Calculations on Mn4GaAlC2 (space group P-6m2) with r2SCAN meta-GGA yield a net magnetisation per formula unit of 0.00 μB.

Calculations on Na$_3$Ce$_2$InS$_6$ (space group C2/m) with r2SCAN meta-GGA yield a net magnetisation per formula unit of 0.00 μB.